Computed values

formula & space group & case & theory & remark & result \\
\hline
ScInSb2 & P63/mmc & - & r2SCAN+rVV10 & - & volume 27.1 Å³ per atom \\
RbSrPSe4 & P21/m & - & r2SCAN+rVV10 shifted to the HSE06 gap & - & principal refractive index at 589 nm (axis inclined 45° to c) 2.25; refractive index for 589 nm light polarised at an angle of 27° to the a-axis 2.34; n$_b$(589 nm) 2.34 \\
ordered Mg$_{0.5}$Cd$_{0.25}$Zn$_{0.25}$Te$_{0.75}$Se$_{0.25}$ & #25 & - & PBEsol & - & polycrystalline longitudinal sound velocity 3.628 km/s; polycrystalline shear wave velocity 1.779 km/s; Debye temperature Θ$_D$ from the average sound velocity 190.8 K \\
Ru (0001) (P6$_3$/mmc) on top of Pt$_2$Ge$_3$ (100) (Pnma) & - & - & r2SCAN+rVV10 & - & work per unit area to separate the interface into two free surfaces 3.37 J m-2; shortest distance across the interface 2.38 Å; contact potential difference Φ(film) − Φ(substrate) 0.345 eV \\
ordered Sc$_{0.25}$In$_{0.5}$Al$_{0.25}$N & #65 & under 3 GPa & LDA & - & calculated smallest direct gap 1.115 eV \\
CsAgO & #139 & (110) facet, top layer 2 Cs, then AgO$_2$ & r2SCAN+rVV10 & - & calculated forbidden gap width at the crystal surface 1.80 eV \\
Ti$_5$VC$_3$ & #65 & - & r2SCAN & metallic, and in good metals electrons carry most of the heat & ratio of bulk modulus to shear modulus 1.68; v$_l$ 8.71 km/s; transverse sound velocity 5.02 km/s; average speed of sound 5.57 km/s; Debye temperature θ$_D$ 710 K; κ$_{ph}$,min 1.9 W/(m·K) \\
TiVGe & #139 & - & PBEsol & - & volume 14.7 Å³ per atom \\
C13H16N2S & P-1 & - & r2SCAN+rVV10 & - & effective electron mass at 7° to the a direction 3.2 mₑ; electron effective mass at 12° from the b axis 4.3 mₑ; effective electron mass at 5° to the ab-plane normal 20 mₑ \\
Au7Zn & Fm-3m & - & r2SCAN & - & E$_{form}$ -0.05 eV/atom \\
Ti$_5$Si & #155 & gallium dissolved at low concentration & r2SCAN & it replaces Si; with a chemical potential of -2.14 eV for the replaced atom & solution energy E$_{sol}$ (elemental solute reference) -1.57 eV \\
LaNiCu$_4$ & #187 & - & r2SCAN & - & La 5d partial density of states at the Fermi level per eV per La atom 0.73; La 4f partial density of states at the Fermi level per eV per La atom 0.054; Ni 3d partial density of states at the Fermi level per eV per Ni atom 0.44; Cu 3d partial density of states at the Fermi level per eV per Cu atom 0.12 \\
BaPtSi & #198 & - & PBEsol + spin-orbit coupling & - & electron-phonon coupling strength 0.19; relative contribution of the three lowest phonon branches to λ 15 %; T$_c$ 0.00 K; anisotropic superconducting transition temperature 0.00 K; phonon-enhanced Sommerfeld coefficient 1.9 mJ/(K² mol of formula units); total density of states at E$_F$ (spin up + spin down) 0.23 per eV per atom \\
Pd6GaSn & P4/mmm & - & r2SCAN & - & bulk modulus K 171 GPa \\
Mn$_2$CuIn & #216 & - & PBEsol & - & E$_{form}$ 0.18 eV/atom \\
MoCo7 & P-6m2 & - & r2SCAN & doubtful & theoretical density 9.478 g/cm³; average nearest-neighbor distance 2.472 Å; lattice constant a 5.019 Å; c-axis lattice parameter 4.084 Å; mean Co-site bond distance (CN = 12) 2.505 Å \\